r2SCAN+U gives monoclinic Mo₄O₁₁(0 0 1) surface (space group Pc) an energy of adsorption Ead of H bound to an anion of -0.61 eV.
r2SCAN+U predicts that the (01-12) surface of Mo2O3 (space group R-3c) (on: anion) has an energy of adsorption Ead of H bound to an anion of 0.07 eV.
r2SCAN+U with 1.5 eV on W gives monoclinic LuWO₄(0 1 0) surface (space group P2/c) (on: anion, u: W 1.5) an energy of adsorption Ead of H bound to an anion of 0.11 eV.